We ran HISS on tetragonal Mo4Ru3Al in P4/mmm, no. 123 and found that its unit-cell volume (Z = 1) is 114.9 Å³. When trigonal Al2BN2P in P3m1, no. 156 is calculated with r²SCAN-L, the unit-cell volume is 135.0 Å³ and the number of formula units Z is 2. When orthorhombic CoRu2Al2 in Imm2, no. 44 is calculated with PET-OMat-S (machine-learned potential), the unit-cell volume (Z = 2) is 133.2 Å³. We ran LAK on orthorhombic BiPS4 in Ibca, no. 73 and found that its unit-cell volume (96 atoms) is 2500 Å³ and its volume per atom is 26.04 Å³. When orthorhombic ScSCl in Pmmn, no. 59 is calculated with r²SCAN+D4, the unit-cell volume (Z = 2) is 139.5 Å³. When orthorhombic RhPt3B in Immm, no. 71 is calculated with DFT (r2SCAN), the unit-cell volume is 274.6 Å³ and the number of formula units Z is 4. We ran HSE06+D3(BJ) on Ti3S2Se4 in P-3m1 and found that its unit-cell volume is 174.6 Å³ and its number of formula units Z is 1. When tetragonal LaIr2B2N in I4/mmm, no. 139 is calculated with optB88-vdW, the unit-cell volume (12 atoms) is 157.1 Å³. When rhombohedral BaAl2NbO6 in R32, no. 155 is calculated with MACE-MPA-0 (machine-learned potential), the unit-cell volume (hexagonal axes, Z = 3) is 339.9 Å³. We ran hybrid DFT (HSE06) on tetragonal CaFePC in P4/nmm, no. 129 and found that its unit-cell volume is 120.0 Å³ and its number of atoms in the cell is 8. We ran PBE+D3(BJ) on orthorhombic B2NAs in Cmm2, no. 35 and found that its unit-cell volume is 109.1 Å³ and its number of formula units Z is 2. When rhombohedral (H3O)PbI3 in R3, no. 146 is calculated with DFT (r2SCAN), the unit-cell volume (hexagonal axes) is 1407 Å³ and the number of formula units Z is 6. We ran r²SCAN+D3(BJ) on tetragonal YOBr in P4/nmm, no. 129 and found that its unit-cell volume (Z = 2) is 120.8 Å³ and its volume per atom is 20.13 Å³. When rhombohedral HfSiC2 in R3m, no. 160 is calculated with DFT (r2SCAN), the unit-cell volume (hexagonal axes, 12 atoms) is 157.3 Å³. We ran DFT (r2SCAN) on tetragonal FeNi3 in P4/mmm, no. 123 and found that its unit-cell volume (4 atoms) is 43.36 Å³. We ran r²SCAN+U on rhombohedral InAl2TiO6 in R-3, no. 148 and found that its unit-cell volume (hexagonal axes) is 2858 Å³ and its number of atoms in the cell is 240.